Calculated properties

According to r2SCAN, from the Fermi surface, Sb₅Te₄ (space group P3̄m1, trigonal) has an average Drude plasma frequency calculated with r2SCAN of 4.75 eV.